## orthorhombic Er₄Mn₃Ni₁₃B₄ (Amm2)
r²SCAN results
conventional cell volume: 596.2 Å³
number of formula units Z: 2

## tetragonal BaMgPt₂Al (I-4m2)
PBEsol results
conventional cell volume (Z = 2): 211.9 Å³

## monoclinic Pb₃CdTe₄ (C2/m)
GFN1-xTB (tight binding) results
conventional cell volume: 477.6 Å³
number of atoms in the cell: 16

## trigonal Ir₅Co₂SiGe₃ (P3m1)
PBEsol results
conventional cell volume: 155.8 Å³
number of atoms in the cell: 11